Calculated properties

Q: What does r²SCAN give for CaCO3 (space group P21/c)?
A: The cell volume V (20 atoms) is 240.0 Å³.

Task: estimate the MACE-MPA-0 (machine-learned potential) result for orthorhombic NbTa (space group Cmmm, No. 65).
Answer: cell volume V 73.27 Å³, number of formula units Z 2 and volume per atom 18.32 Å³

Q: What does GGA-PBEsol give for Ca2GaAl (space group Cmcm)?
A: The cell volume V is 383.7 Å³ and the number of formula units Z is 4.

Q: What does PET-OMat-S (machine-learned potential) give for Pt3PdGe4 (space group Pm)?
A: The cell volume V (Z = 1) is 134.4 Å³ and the volume per atom is 16.80 Å³.

Q: What does GGA-PBEsol give for Sc3Ni4Si4 (space group Immm)?
A: The cell volume V is 304.9 Å³ and the number of formula units Z is 2.

Q: What does r²SCAN give for monoclinic MgSbF5 (space group P2_1/c, No. 14)?
A: The cell volume V is 383.6 Å³ and the number of formula units Z is 4.

Task: estimate the r²SCAN result for Cu3PS4 (space group P-43m).
Answer: cell volume V (8 atoms) 137.3 Å³ and volume per atom 17.16 Å³

Task: estimate the GGA-PBEsol result for cubic TiMo (space group Fd-3m, No. 227).
Answer: cell volume V 247.2 Å³ and number of atoms in the cell 16

Task: estimate the PET-MAD-S 1.6+D3(BJ) (machine-learned potential) result for tetragonal NaCuAl2Se4 (space group I-4, No. 82).
Answer: cell volume V 376.1 Å³ and number of formula units Z 2

Task: estimate the GGA-PBE result for sulvanite-type Cu3NbTe4 (space group P-43m, No. 215).
Answer: cell volume V (Z = 1) 216.6 Å³

Task: estimate the SCAN+rVV10 result for tetragonal BeNaAgSiSe4 (space group I-4, No. 82).
Answer: cell volume V 360.1 Å³ and number of formula units Z 2

Task: estimate the PET-OMat-S (machine-learned potential) result for orthorhombic GaAl3Sb4 (space group Amm2, No. 38).
Answer: cell volume V 483.0 Å³, number of formula units Z 2 and volume per atom 30.18 Å³

Q: What does GGA-PBEsol give for monoclinic V5Se3S (space group Cm, No. 8)?
A: The cell volume V (18 atoms) is 267.5 Å³.

Task: estimate the PET-OMat-S (machine-learned potential) result for orthorhombic PbBeSSe (space group Pmm2, No. 25).
Answer: cell volume V 99.03 Å³, number of atoms in the cell 4 and volume per atom 24.76 Å³

Task: estimate the r²SCAN result for orthorhombic MnFe6Si (space group Cmmm, No. 65).
Answer: cell volume V (64 atoms) 743.7 Å³

Task: estimate the r²SCAN result for hexagonal GdPdAl.
Answer: cell volume V 181.6 Å³ and number of atoms in the cell 9